Calculated properties

LaMg3Ga2 (C2/m); r²SCAN; mean atomic volume 22.9 A^3/atom
CuSbTe2 (R-3m); PBEsol; mean atomic volume 34.7 A^3/atom
NaRhS2 (P-3m1); HSE12s; mean atomic volume 17.6 A^3/atom
RbLiPu2Br8 (P2/m); r²SCAN+rVV10; mean atomic volume 34.6 A^3/atom
CsHN2MoO9 (P2_1/c); PET-OMat-S (machine-learned potential); mean atomic volume 18.2 A^3/atom
Cd3Zn4SSe6 (Cm), uniaxial strain ∥ [010]: +0.75%; PBEsol; mean atomic volume 24.3 A^3/atom
PtGeSe4 (C2/m); r²SCAN+rVV10; mean atomic volume 22.2 A^3/atom
BS (R-3); r²SCAN; mean atomic volume 14.4 A^3/atom
Co5NiSe8 (F-43m); MACE-MPA-0 (machine-learned potential); mean atomic volume 17.5 A^3/atom
Ti3Co2Cu3 (P-62m); r²SCAN+rVV10; mean atomic volume 13.1 A^3/atom
SrAgTe2 (I4/mmm); r²SCAN+rVV10; mean atomic volume 28.9 A^3/atom
BeCd2SeTe2 (Imm2); HSE06; mean atomic volume 28.5 A^3/atom